DFT results

Compound & Space group & Case & Functional & Remark & Result \\
\hline
Ag$_{2}$MnF$_{6}$ & C2/m & - & PBEsol & - & lattice constant a 5.453 Å; lattice constant b 9.185 Å; lattice constant c 4.846 Å; density 5.265 g/cm³; mean distance to the nearest neighbour 1.946 Å; β of the conventional cell 91.57 ° \\
BaVSeS$_{2}$ & Amm2 & - & r2SCAN + SOC & - & magnetic anisotropy constant 0.098 MJ/m³; magnetic anisotropy energy 0.072 meV per magnetic atom; spin magnetisation 0.10 T \\
CuCl(110) [F-43m] deposited on Cu$_{2}$ZnSnS$_{4}$(100) [I-4], fit 2 & - & - & r2SCAN+rVV10 & - & work of separation 0.405 J/m²; shortest distance across 2.16 Å \\
Co$_{2}$PtNi$_{2}$ & - & (10-11) slab, about 9 Å thick (on the ordered crystal's own axes), with Fe for the outermost Co & HSE06 & - & work function 4.35 eV \\
YbCmO$_{4}$ & R-3m & - & r2SCAN & - & mean Bader basin volume (Yb) 11.7 Å³; mean Bader basin volume (Cm) 14.2 Å³; mean Bader basin volume (O) 12.3 Å³ \\
ScTa$_{2}$Ir$_{9}$ & P4/mmm & - & r2SCAN & - & shear modulus 192 GPa; Young's modulus 478 GPa; Poisson ratio 0.25; density 19.9 g/cm³; hydrostatic bulk modulus 316 GPa; universal anisotropy index 0.41 \\
monoclinic Ba$_{2}$BiSbO$_{6}$ & - & F incorporated on the O sublattice, site 8j at 0.03 0.27 0.3 & HSE06 & - & transition level above valence band (+1/-1) 2.40 eV; transition level below conduction band (+1/-1) 0.41 eV \\
Ba$_{2}$SeO$_{5}$ & I4mm & - & r2SCAN & - & strongest infrared line 483 cm-1; strongest infrared line's intensity 1378 km/mol; total infrared intensity 3580 km/mol; highest polar longitudinal frequency 830 cm-1 \\
MgCrO$_{4}$ & Cmcm & Tb incorporated on the Mg sublattice & r2SCAN with HSE06 band edges & further charges may be stable & unpaired electrons outside 4f shells (charge +1) 0.00; unpaired electrons outside 4f shells (charge 0) 1 \\
Cs$_{3}$PbPu$_{2}$O$_{9}$ & Cm & - & r2SCAN & - & electron effective mass 7.50 m_e \\
CoC$_{4}$O$_{4}$·4H$_{2}$O & C2/c & - & r2SCAN+U+rVV10 & - & bulk modulus 32 GPa \\
BaLaO$_{2}$ & I4$_{1}$/amd & - & r2SCAN & - & volume 18.9 Å³/atom \\
Ca$_{6}$Mg$_{2}$O & Fm-3m & Cl incorporated on the O sublattice, 1 in 4 & LDA & doubtful: it includes the strain energy of another functional's geometry & substitution energy 2.78 eV \\
Mg$_{3}$CuZn$_{8}$ & R3m & - & r2SCAN & - & resistivity times mean free path along worst axis 14.4 ×10⁻¹⁶ Ω m² \\
ordered BeSn$_{0.125}$Si$_{0.875}$As$_{0.5}$P$_{1.5}$ & P1 & - & HSE06 & - & formation energy -0.39 eV/atom \\
W(110) deposited on MoN(10−11) (δ-MoN type) & - & - & r2SCAN+rVV10 & - & work of separation 5.09 J/m²; work of adhesion (at most twice the metal's surface energy) 5.09 J/m²; contact angle 72 degrees; spacing 1.99 Å \\
Pa$_{3}$GeSe$_{2}$ & Immm & (001) face & r2SCAN+D4 & - & work function 2.96 eV \\
C$_{6}$H$_{3}$CsN$_{2}$O$_{6}$ & P-1 & - & r2SCAN + SOC & The holes are so heavy that they may hop rather than move in bands, which the calculation assumes & undoped Seebeck coefficient (best conducting, 900 K) -764 μV/K; undoped Seebeck coefficient (second, 900 K) 731 μV/K; undoped Seebeck coefficient (third, 900 K) -135 μV/K \\
Ir$_{0.254}$Rh$_{0.746}$ & Fm-3m & disordered solid solution & r2SCAN & - & mixing energy -17.2 meV/atom; interaction parameter -0.091 eV per shared site; density 15.07 g/cm³; volume above Vegard's law 0.0 % \\
ordered GeSe$_{0.75}$S$_{0.25}$ & P-1 & Cr incorporated on the Ge sublattice, site 2i at 0.24 0.62 0.62, in the growth that favours it most & r2SCAN+rVV10 with HSE06 band edges & - & formation energy with Fermi level in mid gap 1.37 eV \\
Ta$_{5}$W$_{4}$Fe & P4/mmm & - & r2SCAN & - & states at the Fermi level per eV per atom of its element (Ta 5d) 0.40; states at the Fermi level per eV per atom of its element (W 5d) 0.57; states at the Fermi level per eV per atom of its element (Fe 3d) 0.48 \\
Ga & Cmcm & - & r2SCAN & - & electrons per atom (filled shells, Ga 4s) 1.1; band centre from the Fermi level (filled shells, Ga 4s) -5.74 eV; electrons per atom (filled shells, Ga 4p) 1.8; band centre from the Fermi level (filled shells, Ga 4p) -4.25 eV \\
wurtzite AlN & P6$_{3}$mc & (21-30) face & r2SCAN+rVV10 & - & surface energy 2.74 J/m2 \\
cubic perovskite SrFeO$_{3}$ & Pm-3m & - & HSE12 & - & lowest optical phonon at the zone centre (negative if imaginary) 165.2 cm⁻¹ \\
Mg2ScWO6 & P1 & - & r2SCAN+U & - & bulk over shear modulus 2.01; longitudinal sound speed 7.14 km/s; transverse sound speed 3.91 km/s; mean sound speed 4.36 km/s; Debye temperature 585 K; minimum lattice thermal conductivity 1.7 W/(m K) \\
Na$_{2}$Cu$_{4}$S$_{3}$ & C2/m & Ni incorporated on the Cu sublattice, site 4i at 0.47 0 0.87, in the growth that favours it most & r2SCAN with HSE06 band edges & further charges may be stable & formation energy with Fermi level in mid gap 0.29 eV \\
2H-WSe$_{2}$ & - & Ru incorporated on the W sublattice & r2SCAN+rVV10 with HSE06 band edges & - & zero phonon line (electron capture at charge +1) 0.93 eV; relaxation energy (electron capture at charge +1) 0.15 eV; mean phonon energy (electron capture at charge +1) 18 meV; lower bound on the Huang Rhys factor (electron capture at charge +1) 8.3; classical barrier to nonradiative capture (electron capture at charge +1) 1.06 eV; emission peak if radiative (electron capture at charge +1) 0.79 eV \\
MnGa26N27 & Fm-3m & - & r2SCANh & the magnetic order is undecided & largest atomic moment 3.64 μB; magnetisation 0.09 T \\
Rb$_{4}$GeS$_{4}$ & P4$_{2}$/nmc & - & HSE06 & - & calculated band gap 3.60 eV \\
NbIr$_{8}$ & I4/mmm & - & r2SCAN & - & mean Bader charge (Nb) 1.65 e; mean Bader charge (Ir) -0.21 e \\
Ba$_{4}$CaMn$_{2}$MoO$_{12}$ & R3m & - & r2SCAN+U and HSE06 & - & static dielectric constant 22.2 \\
Ni2N & Pbcn & on the lattice of Mn2N & LDA & - & calculated band gap 0.00 eV \\